ordered Cd0.5Hg0.5S(110) surface in I-42d, No. 122, 4.1 Å thick by optB88-vdW -> surface electron affinity (EA) 4.15 eV
RbBeF3(001) surface in P212121, No. 19, 6.3 Å thick by DFT-PBEsol -> surface electron affinity (EA) 0.83 eV
Cu3Mn2F12·12H2O(101) surface in P-1, No. 2, outermost layer FH2O, subsurface O, from the bulk band edges by r²SCAN+U -> surface electron affinity (EA) 5.43 eV
weberite-type Pr3NbO7(001) surface, outermost layer Pr2O3, subsurface 2 O, from the bulk band edges by DFT-HSE06 (remark: 4f levels left out) -> surface electron affinity (EA) 0.87 eV